First-principles data

## TiNbO₄ (P2₁/c, monoclinic)
MACE-MPA-0 (machine-learned potential) results
volume of the unit cell (12 atoms): 138.7 Å³

## Al₂AgRu₃Ti₂ (I-4m2, tetragonal)
AM05 results
volume of the unit cell (16 atoms): 225.2 Å³

## AuAl₃ (Pm-3m, cubic)
PBE results
unit cell volume: 66.49 Å³
number of formula units Z: 1

## In₄Al₂P₂As₃Sb (P1, triclinic)
r2SCAN+D4 results
conventional cell volume: 314.6 Å³
number of atoms in the cell: 12

## YCaTe₂ (P4/mmm, tetragonal)
r2SCAN+rVV10 results
conventional cell volume (4 atoms): 119.9 Å³

## Cs3Nb2AsSe11 (Cc)
optB86b-vdW results
cell volume: 2106 Å³
number of formula units Z: 4
volume per atom: 30.97 Å³

## FeTa₃ (Pm-3n, cubic)
r²SCAN results
conventional cell volume (8 atoms): 128.6 Å³

## NiW₄ (Fmmm, orthorhombic)
EAM (force field) results
unit cell volume: 304.8 Å³
number of atoms in the cell: 20